{"formula": "rhabdophane-type yttrium(III) phosphate", "case": "at 600 K", "xc": "r²SCAN", "frequency at 50% cumulative lattice thermal conductivity [cm-1]": 70, "frequency at 90% cumulative lattice thermal conductivity [cm-1]": 407}
{"formula": "monoclinic La3CuO6", "sg": "P2/m, No. 10", "case": "at 600 K", "xc": "r²SCAN", "frequency at 50% cumulative lattice thermal conductivity [cm-1]": 57, "frequency at 90% cumulative lattice thermal conductivity [cm-1]": 312}
{"formula": "D019 WIr3", "case": "at 600 K", "xc": "r²SCAN", "frequency at 50% cumulative lattice thermal conductivity [cm-1]": 124, "frequency at 90% cumulative lattice thermal conductivity [cm-1]": 163}
{"formula": "orthorhombic chromium(III) oxide chloride (CrOCl)", "sg": "Pmmn, No. 59", "case": "at 300 K", "xc": "r²SCAN+U+rVV10", "frequency at 50% cumulative lattice thermal conductivity [cm-1]": 86, "frequency at 90% cumulative lattice thermal conductivity [cm-1]": 247}
{"formula": "Ba3Zr2VO9", "sg": "C2/m", "case": "at 600 K", "xc": "r²SCAN+U", "frequency at 50% cumulative lattice thermal conductivity [cm-1]": 79, "frequency at 90% cumulative lattice thermal conductivity [cm-1]": 275}
{"formula": "Na2TiO3", "sg": "C2/c", "case": "at 300 K", "xc": "r²SCAN", "frequency at 50% cumulative lattice thermal conductivity [cm-1]": 76, "frequency at 90% cumulative lattice thermal conductivity [cm-1]": 254}
{"formula": "gillespite-type SrCrSi4O10", "case": "at 300 K", "xc": "r²SCAN+U", "frequency at 90% cumulative lattice thermal conductivity [cm-1]": 519}
{"formula": "monoclinic LaAs2P3", "sg": "P2_1/m, No. 11", "case": "at 600 K", "xc": "r²SCAN", "frequency at 50% cumulative lattice thermal conductivity [cm-1]": 56, "frequency at 90% cumulative lattice thermal conductivity [cm-1]": 201}
{"formula": "monoclinic CuPS4", "sg": "C2/c, No. 15", "case": "at 300 K", "xc": "r²SCAN+rVV10", "frequency at 50% cumulative lattice thermal conductivity [cm-1]": 78, "frequency at 90% cumulative lattice thermal conductivity [cm-1]": 219}
{"formula": "tetragonal Ag2CdO4", "sg": "I4_1/a, No. 88", "case": "at 600 K", "xc": "r²SCAN", "frequency at 50% cumulative lattice thermal conductivity [cm-1]": 57, "frequency at 90% cumulative lattice thermal conductivity [cm-1]": 205}
{"formula": "monoclinic Tl2MnHf2Se6", "sg": "C2/m, No. 12", "case": "at 300 K", "xc": "r²SCAN+rVV10", "frequency at 50% cumulative lattice thermal conductivity [cm-1]": 25, "frequency at 90% cumulative lattice thermal conductivity [cm-1]": 102}
{"formula": "Sb2S3", "sg": "P21/c", "case": "at 600 K", "xc": "r²SCAN+rVV10", "frequency at 50% cumulative lattice thermal conductivity [cm-1]": 36, "frequency at 90% cumulative lattice thermal conductivity [cm-1]": 95}
{"formula": "monoclinic La3ONSe2", "sg": "C2/m, No. 12", "case": "at 300 K", "xc": "r²SCAN", "frequency at 50% cumulative lattice thermal conductivity [cm-1]": 46, "frequency at 90% cumulative lattice thermal conductivity [cm-1]": 128}
{"formula": "monoclinic palladium(II) selenite (PdSeO3)", "sg": "P2_1/m, No. 11", "case": "at 600 K", "xc": "r²SCAN+rVV10", "frequency at 50% cumulative lattice thermal conductivity [cm-1]": 51, "frequency at 90% cumulative lattice thermal conductivity [cm-1]": 208}
{"formula": "monoclinic Sr2NiTeO6", "sg": "P2_1/c, No. 14", "case": "at 600 K", "xc": "r²SCAN+U", "frequency at 50% cumulative lattice thermal conductivity [cm-1]": 69, "frequency at 90% cumulative lattice thermal conductivity [cm-1]": 391}
{"formula": "RuB", "sg": "P-6m2", "case": "at 300 K", "xc": "r²SCAN", "frequency at 50% cumulative lattice thermal conductivity [cm-1]": 173, "frequency at 90% cumulative lattice thermal conductivity [cm-1]": 240}
{"formula": "CoTi4(PO4)6", "sg": "R-3", "case": "at 300 K", "xc": "r²SCAN+U", "frequency at 50% cumulative lattice thermal conductivity [cm-1]": 58, "frequency at 90% cumulative lattice thermal conductivity [cm-1]": 250}
{"formula": "HfZrON2", "sg": "I4mm", "case": "at 600 K", "xc": "r²SCAN", "frequency at 50% cumulative lattice thermal conductivity [cm-1]": 57, "frequency at 90% cumulative lattice thermal conductivity [cm-1]": 404}
{"formula": "La2Mo3O12", "sg": "C2/c", "case": "at 300 K", "xc": "r²SCAN", "frequency at 50% cumulative lattice thermal conductivity [cm-1]": 44, "frequency at 90% cumulative lattice thermal conductivity [cm-1]": 238}
{"formula": "rhombohedral Al4B6O15", "sg": "R3, No. 146", "case": "at 300 K", "xc": "r²SCAN", "frequency at 50% cumulative lattice thermal conductivity [cm-1]": 91, "frequency at 90% cumulative lattice thermal conductivity [cm-1]": 197}
{"formula": "orthorhombic MgVO(AsO4)", "sg": "P2_12_12_1, No. 19", "case": "at 600 K", "xc": "r²SCAN", "frequency at 50% cumulative lattice thermal conductivity [cm-1]": 71, "frequency at 90% cumulative lattice thermal conductivity [cm-1]": 366}
{"formula": "orthorhombic SrSbO2Cl", "sg": "Cmcm, No. 63", "case": "at 600 K", "xc": "r²SCAN", "frequency at 50% cumulative lattice thermal conductivity [cm-1]": 69, "frequency at 90% cumulative lattice thermal conductivity [cm-1]": 400}
{"formula": "orthorhombic Sr3AlP3", "sg": "Cmce, No. 64", "case": "at 300 K", "xc": "r²SCAN+rVV10", "frequency at 50% cumulative lattice thermal conductivity [cm-1]": 38, "frequency at 90% cumulative lattice thermal conductivity [cm-1]": 90}
{"formula": "orthorhombic V2SiO4", "sg": "Pnma, No. 62", "case": "at 600 K", "xc": "r²SCAN+U", "frequency at 50% cumulative lattice thermal conductivity [cm-1]": 86, "frequency at 90% cumulative lattice thermal conductivity [cm-1]": 211}